Computed values

When As substituting for S (site 1 of 3) in Hf2S3Se in P3m1 (1 in 12) is calculated with r2SCAN+D3(BJ) (remark: doubtful), the computed widest gap near the Fermi level is 0.598 eV. We ran HSE06+D3(BJ) on In3Ga5Se6S2 in Pm and found that its computed widest gap near the Fermi level is 1.597 eV and its computed gap between filled and empty levels is 1.597 eV. When Rb₃AuBr₂ in I4/mmm is calculated with DD-r2SCANH, the computed widest gap near the Fermi level is 4.949 eV and the computed gap between filled and empty levels is 4.949 eV. When YOCl in R-3m is calculated with LDA, the computed widest gap near the Fermi level is 4.113 eV and the computed gap between filled and empty levels is 4.113 eV. We ran HISS+SOC on the As(Ga)× defect (site 1 of 4) in In₃Ga₄AsSb₆ in P1 (28-atom supercell) and found that its computed widest gap near the Fermi level is 0.396 eV and its computed gap between filled and empty levels is 0.396 eV. When the Ga(Ni) defect in CdI2-type NiO₂ (1 out of 9) is calculated with DD-r2SCANH, the computed widest gap near the Fermi level is 1.342 eV, the computed gap between filled and empty levels is 0.000 eV, the net spin moment of the cell is 1 μB and the largest spin moment on one atom is 0.174 μB. We ran PBE0-1/3 on Ga₅AlP₆ in Pmm2 and found that its computed widest gap near the Fermi level is 3.422 eV and its computed gap between filled and empty levels is 3.422 eV. We ran HSE06 on Ru substituting for Os in OsSbTe in P21/c (1 in 16) and found that its computed widest gap near the Fermi level is 1.433 eV and its computed gap between filled and empty levels is 1.433 eV.